Simulation summary

- V₂TcFe [Fm-3m]: r2SCAN average formation energy E_f for a vacancy set 2.48 eV
- Sr₃Ag₂Zn₂P₄ [P-3m1], neutral silver vacancy (VAg), supercell size: 33 atoms, reference: pure elements: MACE-MPA-0 (machine-learned potential) defect formation enthalpy ΔH_f 0.38 eV
- melt-quenched amorphous B-Ti-Ta-W (30 at.% Ti, 23 at.% Ta and 15 at.% W, balance B): r2SCAN (remark: a learned potential made the glass; this method failed its lab check) sum of electronic and vibrational thermal conductivities at 300 K 4.26 W/(m·K), 300 K electronic heat conductivity λ_e 3.82 W/(m·K), lattice thermal conductivity at 300 K 0.44 W/(m·K)
- Cu3Ni4ZrO12 [Im-3]: r2SCAN+U magnetization 0.32 T, spin polarisation P(E_F) 100 %
- (0001)-oriented hexagonal close-packed Pd surface: r2SCAN surface energy 1.46 J/m²; vs measured: Pd (fcc, Fm-3m): mean surface energy = 2.1 J/m²
- Ta₂V₃Co [R-3m]: r2SCAN n(Ta 5d) per atom summed over filled states 4.0, occupied Ta 5d band center relative to the Fermi level -2.07 eV, n(V 3d) per atom summed over filled states 4.0, occupied V 3d band center relative to the Fermi level -1.77 eV, n(Co 3d) per atom summed over filled states 7.8, occupied Co 3d band center relative to the Fermi level -2.58 eV
- KScHBP₂O₉ [P-1]: r2SCAN H rms displacement from equilibrium along a, ⟨u_a²⟩^(1/2), at 298 K 0.234 Å, rms displacement u_rms of H along [010] at T = 298 K 0.241 Å, r.m.s. amplitude of thermal vibration of H along the c-axis at T = 298 K 0.157 Å, B rms displacement from equilibrium along a, ⟨u_a²⟩^(1/2), at 298 K 0.092 Å, rms displacement u_rms of B along [010] at T = 298 K 0.082 Å, r.m.s. amplitude of thermal vibration of B along the c-axis at T = 298 K 0.081 Å
- TmCuGe [P63/mmc], dilute Sc solute: r2SCAN (remark: it replaces Tm; with a chemical potential of -1.49 eV for the replaced atom) solution enthalpy referenced to the pure solute element -1.09 eV
- InSb, tellurium-for-antimony substitution (TeSb), at the allowed chemical potentials that minimize its formation energy: r2SCAN+rVV10 with HSE06 band edges (remark: further charges may be stable) formation energy with the Fermi level at midgap 0.02 eV
- YCu₂Zn₂ [I4/mmm]: r2SCAN electric field gradient (EFG) V_zz at zinc nuclei -3.22 ×10²¹ V/m², EFG asymmetry parameter η at the Zn site 0.00, abs(C_Q) for Zn 9.50 MHz, highest NQR transition frequency for Zn 2.85 MHz
- Ba₆RhPd₃ [P2₁/c]: r2SCAN Drude plasma frequency 1.85 eV, Fermi-surface rms average of v_F 2.82 ×10⁵ m/s, λ × ρ_0 43.5 ×10⁻¹⁶ Ω m², ω_p,min 1.49 eV, ω_p,max 2.11 eV, figure of merit ρλ along the optimal transport axis 34.9 ×10⁻¹⁶ Ω m²
- C₁₆H₁₀CdN₆S₂ [P-1]: HSE06 calculated monolayer bandgap E_g 2.78 eV